Computed values

crystal	symmetry	method	result
rhombohedral ZnNiCaBa	#160	r2SCAN+rVV10	5d-projected local density of states at the Fermi level per eV per barium atom 0.73; 3d-projected local density of states at the Fermi level per eV per calcium atom 0.43; 3d-projected local density of states at the Fermi level per eV per nickel atom 0.32; 3d-projected local density of states at the Fermi level per eV per zinc atom 0.007
hexagonal Sn3PtNi2La3	#189	DFT (r2SCAN)	5d-projected local density of states at the Fermi level per eV per lanthanum atom 0.32; 4f-projected local density of states at the Fermi level per eV per lanthanum atom 0.027; 3d-projected local density of states at the Fermi level per eV per nickel atom 0.20; 5d-projected local density of states at the Fermi level per eV per platinum atom 0.087; 5s-projected local density of states at the Fermi level per eV per tin atom 0.017; 5p-projected local density of states at the Fermi level per eV per tin atom 0.12